Calculated properties

Task: estimate the r2SCAN result for LiAg5Au4 [P-1].
Answer: unit-cell volume 170.3 Å³ and number of atoms in the cell 10

Q: What does MACE-MPA-0+D3(BJ) (machine-learned potential) give for BaSrCu4O4 [I-4m2, #119]?
A: The unit-cell volume is 309.1 Å³ and the number of formula units Z is 2.

Q: What does r2SCAN+rVV10 give for LuYO3 [R3c, #161]?
A: The unit-cell volume (hexagonal axes, Z = 6) is 417.6 Å³ and the volume per atom is 13.92 Å³.

Q: What does MEAM (force field) give for D1a WNi4?
A: The unit-cell volume (10 atoms) is 116.6 Å³.

Task: estimate the PBE result for InAl3O6 [Cm, #8].
Answer: unit-cell volume 213.2 Å³ and number of formula units Z 2

Task: estimate the r2SCAN+U result for Ca2Cu6FePt7O24 [P-1].
Answer: unit-cell volume (Z = 1) 418.0 Å³ and volume per atom 10.45 Å³

Task: estimate the PBE result for Cr3Au3C [Fd-3m].
Answer: unit-cell volume (112 atoms) 1632 Å³

Q: What does r2SCAN give for BaLu2Si3O10 [P21/m, #11]?
A: The unit-cell volume is 422.7 Å³ and the number of atoms in the cell is 32.

Task: estimate the PBE result for InAlN2 [Pmc21, #26].
Answer: unit-cell volume (8 atoms) 104.6 Å³

Q: What does PBEsol give for Au2Se [P-3m1]?
A: The unit-cell volume (3 atoms) is 58.35 Å³.

Task: estimate the r2SCAN result for sodium tetrathiotantalate (Na3TaS4) [P-43m, #215].
Answer: unit-cell volume 327.6 Å³ and number of atoms in the cell 8

Q: What does PBEsol give for Y2Au6Cd [I4/mmm]?
A: The unit-cell volume is 351.7 Å³ and the number of formula units Z is 2.

Q: What does PBEsol give for CuCrS2 [R-3m]?
A: The unit-cell volume (hexagonal axes, Z = 3) is 211.1 Å³.

Task: estimate the PBEsol result for B2 cobalt aluminide [Pm-3m, #221].
Answer: unit-cell volume (Z = 1) 22.52 Å³

Task: estimate the PBE result for AlB2-type ytterbium diboride.
Answer: unit-cell volume 34.74 Å³, number of atoms in the cell 3 and volume per atom 11.58 Å³

Task: estimate the r2SCAN result for BaCa8P6 [R-3, #148].
Answer: unit-cell volume (hexagonal axes) 1265 Å³ and number of atoms in the cell 45

Q: What does r2SCAN give for potassium oxide (K2O) [P42/mnm, #136]?
A: The unit-cell volume is 154.3 Å³ and the number of formula units Z is 2.

Task: estimate the r2SCAN result for Pt4HgZn3 [P4/mmm, #123].
Answer: unit-cell volume (8 atoms) 120.1 Å³

Task: estimate the r2SCAN+SOC result for Cs2SeF2Cl4 [I4/mmm, #139].
Answer: unit-cell volume (Z = 2) 523.0 Å³

Q: What does r2SCAN give for TbRu2Si2 [I4/mmm, #139]?
A: The unit-cell volume (10 atoms) is 165.7 Å³ and the volume per atom is 16.57 Å³.

Task: estimate the rev-vdW-DF2 result for Re2WS4Te2 [P3m1, #156].
Answer: unit-cell volume 191.1 Å³ and number of atoms in the cell 9

Q: What does PBE give for ErIrPtSi2 [P4/nmm, #129]?
A: The unit-cell volume is 170.3 Å³ and the number of atoms in the cell is 10.

Q: What does vdW-DF-cx give for Mn6O [P-31m, #162]?
A: The unit-cell volume is 69.43 Å³, the number of formula units Z is 1 and the volume per atom is 9.919 Å³.

Task: estimate the r2SCAN result for HfGeSi2S8 [P3m1, #156].
Answer: unit-cell volume 497.8 Å³ and number of formula units Z 1

Q: What does PBE give for Cs2Al2S3Br2 [P-1, #2]?
A: The unit-cell volume is 667.1 Å³, the number of formula units Z is 2 and the volume per atom is 37.06 Å³.

Task: estimate the LDA result for Na4Se5S [Cm, #8].
Answer: unit-cell volume 451.0 Å³ and number of formula units Z 2

Task: estimate the r2SCAN result for In [I4/mmm].
Answer: unit-cell volume (2 atoms) 51.97 Å³

Q: What does PBEsol give for thallium hexafluorophosphate (TlPF6) [R-3m, #166] (remark: doubtful: two programs disagree under PBEsol)?
A: The unit-cell volume (hexagonal axes) is 361.1 Å³ and the number of atoms in the cell is 24.

Task: estimate the PBEsol result for Fe2Co3Ni3 [Pmmm, #47].
Answer: unit-cell volume 84.75 Å³, number of atoms in the cell 8 and volume per atom 10.59 Å³

Task: estimate the SevenNet-0 (machine-learned potential) result for NbMo2 [P-3m1, #164].
Answer: unit-cell volume (3 atoms) 49.98 Å³

Task: estimate the r2SCAN result for K4Zn3H2F8 [I4/mmm, #139].
Answer: unit-cell volume (Z = 2) 483.8 Å³

Task: estimate the HSE12s result for omega-titanium.
Answer: unit-cell volume (3 atoms) 50.77 Å³